DFT results

Crystal, Symmetry, Theory, E_hull [meV per atom], Cohesive energy (E_coh) [eV/atom], D(EF) [per eV per atom], Unrenormalized Sommerfeld coefficient γ0 [mJ/(mol K²)], Calculated density [g cm⁻³], ΔEf with SOC [eV/atom], experimental value
V5W2Cr2, "P-1, No. 2", r²SCAN, 57, 5.13, 0.89, 18.90, 9.79, 0.021, -
shandite Ni3Pb2S2, -, r²SCAN, 4, 4.02, 0.46, 7.56, 8.73, -0.346, density = 8.72 g/cm³ (shandite)